HSE06 hybrid DFT run on La3Nb0.7Sb0.3O7 [Cmcm, #63], configurationally random alloy (remark: The cell didn't keep the structure that is given, since the atoms of one kind of site moved 0.17 Å together, so its values are those of a distorted form) finished: calculated fundamental gap including spin–orbit effects = 4.58 eV, calculated minimum vertical gap between the valence and conduction bands = 4.66 eV
r2SCAN meta-GGA run on stannite-type copper zinc silicon selenide finished: n(Cu 3d) per atom summed over filled states = 9.8, barycentre of the filled part of the Cu 3d band referenced to the valence band edge Ev = -1.92 eV, n(Zn 3d) per atom summed over filled states = 10, barycentre of the filled part of the Zn 3d band referenced to the valence band edge Ev = -7.55 eV, n(Si 3p) per atom summed over filled states = 2.2, n(Se 4p) per atom summed over filled states = 4.8
r2SCAN with HSE06 band edges run on InGaAs2 (001)/NbRh interface (remark: this method failed its lab check) finished: ΦBn = -0.04 eV, ΦBp = 0.56 eV
HSE06 hybrid DFT run on La2AgAuGa4 [Amm2, #38] finished: E_form = -0.65 eV atom⁻¹
LDA+SOC run on W2Mo2SeTe7 [P3m1] finished: calculated band gap = 0.41 eV
r2SCAN meta-GGA run on Y6Fe2Bi [Immm] finished: ρλ product along the least favorable axis = 79.9 ×10⁻¹⁶ Ω m², degree of spin polarization of the current = -4 %
r2SCAN+rVV10 with HSE06 band edges run on Cu2CdGeTe4 [I-42m, #121], Pr on the Cd site, in the growth that favours it most finished: defect formation energy with EF halfway between the VBM and CBM = 1.64 eV
r2SCAN with spin-orbit coupling, by independent particles and with the shift to HSE06's gap run on SbSiTe3 [R-3, #148], gap: HSE06, wavelength: 589, thickness: 500 finished: polarization-dependent absorption edge shift including spin-orbit effects = 0.04 eV, absorption coefficient at 589 nm with SOC = 41.65 per μm, solar cell efficiency limit η_max at 500 nm absorber thickness including spin-orbit interaction = 22.2 %, high-frequency dielectric constant in the independent-particle approximation with spin-orbit coupling = 16.66
HSE06 hybrid DFT run on Ag2HgSiS4 [I-42m, #121], missing Ag atom finished: E(+1/0) - E_VBM = 0.08 eV, E_CBM - E(+1/0) = 1.45 eV, E(0/-1) - E_VBM = 0.09 eV, E_CBM - E(0/-1) = 1.44 eV
r2SCAN+rVV10 run on YFeO3 (001) covered by MgF2 (100) finished: interfacial work of separation = 1.94 J/m², d_min (film–substrate) = 2.02 Å, potential step due to the interface dipole = 1.36 eV
r2SCAN+rVV10 run on rhombohedral perovskite cesium germanium iodide finished: conduction-band effective mass parallel to the ab plane = 0.39 m_0, electron effective mass along [001] = 0.15 m_0
MACE-MPA-0 (machine-learned potential) run on GdScSi [I4/mmm], +4.5% biaxial strain in the (001) plane finished: elastic strain energy = 38.51 meV atom⁻¹, avg. in-plane stress (+ = tension) = 5.494 GPa
HSE06 hybrid DFT run on C6H6N2O2 [P21/c, #14] finished: calculated minimum vertical gap between the valence and conduction bands = 2.65 eV, calculated fundamental gap including spin–orbit effects = 2.52 eV
HSE06 + spin-orbit coupling run on lithium hexahydroxostannate [P21/c, #14], n-type conduction finished: Seebeck coefficient S at T = 600 K and doping concentration 1e+18 cm⁻³ = -492 μV/K, Seebeck coefficient S at T = 600 K and doping concentration 1e+19 cm⁻³ = -296 μV/K, Seebeck coefficient S at T = 600 K and doping concentration 1e+20 cm⁻³ = -123 μV/K
HSE06 hybrid DFT run on Sr5Ge2Sb [Fmmm, #69], neutral missing Sr atom (9-fold site), 32-atom cell, from the pure elements (remark: doubtful: it includes the strain energy of another functional's geometry) finished: defect formation energy = 1.64 eV
r2SCAN meta-GGA run on Sc4RuZnGa2 [R-3m, #166] finished: rigidity modulus = 50.0 GPa, elastic modulus (E) = 129 GPa, ν = 0.29, ρ = 5.64 g/cm^3, bulk modulus −V(∂P/∂V) = 101 GPa, universal anisotropic index = 1.3